DFT results

With r2SCAN+rVV10 with HSE06 band edges, we obtain for F on Se's site in Ba6Te3SeS2 (C2/m) (in the growth that favours it most) a formation energy with Fermi level in mid gap of -0.13 eV.